Calculated properties

At the r2SCAN+rVV10 level, orthorhombic C<sub>18</sub>H<sub>3</sub>BF<sub>12</sub> (space group Aea2, no. 41) shows an energy above hull (E<sub>hull</sub>) of 436 meV atom⁻¹, a cohesive energy (E<sub>coh</sub>) of 5.45 eV atom⁻¹ and a density of 1.99 g/cm³.
According to HSE06, a vacancy–Sn defect pair (V<sub>Ga</sub>–Sn<sub>In</sub>) in monoclinic InGaZnO<sub>4</sub> (space group P2/m, no. 10) (chemically ordered alloy) (remark: Sn_In–v_Ga(+2) can rearrange into a lower defect; the host may rearrange around Sn_In–v_Ga(+2); the host may rearrange around v_Ga(0); v_Ga can rearrange into a lower defect) has an E<sub>bind</sub> for (Sn<sub>In</sub>-V<sub>Ga</sub>)<sup>2+</sup> formed from Sn<sub>In</sub><sup>+</sup> + V<sub>Ga</sub><sup>0</sup> + h⁺ (energy released on pairing) of 0.40 eV.